| Crystal | Theory | Remark | Result |
|---|---|---|---|
| TiSi2-type RuAl$_2$ (001)/trigonal CaO$_2$H$_2$ (0001) interface | r2SCAN+rVV10 | - | work of separation 0.341 J/m²; shortest distance across 2.37 Å; interface dipole 0.891 eV |
| zircon-type HfSiO$_4$ (110)/fergusonite GdNbO$_4$ (010) interface | r2SCAN+rVV10 | - | work of separation 1.11 J/m²; shortest distance across 2.06 Å; interface dipole 0.72 eV |
| cubic Cu$_3$Au (100)/cubic YP (100) interface | r2SCAN+rVV10 | - | work of separation 2.12 J/m²; shortest distance across 2.38 Å; contact potential 0.62 eV |
| fcc Ag (100)/bcc W (100) interface, fit 2 | r2SCAN+rVV10 | - | work of separation 2.74 J/m²; shortest distance across 2.70 Å; contact potential -0.142 eV |
| cubic ZrMo$_2$ (110)/TiSi$_2$ (021) [Cmcm] interface | r2SCAN+rVV10 | - | work of separation 4.55 J/m²; shortest distance across 2.41 Å; contact potential -1.08 eV |
| P212121 GeF2(101) on P63/mmc BN(0001) | r2SCAN+rVV10 | - | work of separation 0.225 J/m²; shortest distance across 3.14 Å; interface dipole 0.283 eV |
| P63/mmc ZrNi3(10-10) on R-3c TeO3(10-11) | r2SCAN+rVV10 | this method failed a lab check: work of separation | work of separation 5.75 J/m² |
| hexagonal Pr (0001)/cubic BAs (110) interface | r2SCAN+rVV10 | this method failed a lab check: work of separation | work of separation 2.35 J/m² |
| cubic YB$_6$ (110)/tetragonal InGaAs$_2$ (112) [zincblende (110)] interface | r2SCAN+rVV10 | this method failed a lab check: work of separation | work of separation 1.35 J/m² |
| Fm-3m RbF(100) on I41/a BaWO4(001) | r2SCAN+rVV10 | - | work of separation 0.519 J/m²; shortest distance across 2.63 Å; interface dipole -1.55 eV |
| hexagonal SrCuAs (10$\bar{1}$2)/cubic InP (110) interface | r2SCAN+rVV10 | - | work of separation 1.33 J/m²; shortest distance across 2.43 Å; interface dipole -1.22 eV |
| cubic Fe (100)/CsCl-type NdHg (100) interface | r2SCAN+rVV10 | - | work of separation 2.47 J/m²; shortest distance across 2.64 Å; contact potential 0.64 eV |
| C49 ZrSi$_2$ (021)/cubic KMgF$_3$ (110) interface, fit 2 | r2SCAN+rVV10 | this method failed a lab check: work of separation | work of separation 0.468 J/m² |
| Pa-3 PtAs2(110) on P63/mmc WSe2(0001), fit 2 | r2SCAN+rVV10 | - | work of separation 0.324 J/m²; shortest distance across 3.07 Å; interface dipole 0.116 eV |
| cubic CoAl (111)/trigonal SrMg$_2$Bi$_2$ (0001) interface | r2SCAN+rVV10 | this method failed a lab check: work of separation | work of separation 2.53 J/m² |
| δ-Ni$_2$Si (001)/rhombohedral MnTiO$_3$ (10$\bar{1}$4) interface | r2SCAN+rVV10 | this method failed a lab check: work of separation | work of separation 1.57 J/m² |